Simulation summary

compound  space group  method  conventional cell volume (hexagonal axes) [Å³]  number of formula units Z  volume per atom [Å³]
AgI3 (silver iodide)  R-3m  HSE  488.0  3  40.66